compound; symmetry; functional; bulk modulus [GPa]
FeO6TeTl; P-31c; r²SCAN+U; 147
Fe4MnNi5; P4/m; PBEsol; 180
AlBiIn2Se6; C2/c; r²SCAN+rVV10; 16
NiPRu; F-43m; r2SCAN; 240
Cu2S3Si; Imm2; r2SCAN; 89
CdIn2Sc; P4/mmm; r²SCAN+rVV10; 74
RbRhTe2; R-3m; PBEsol; 45
BiPtSc; F-43m; r2SCAN; 110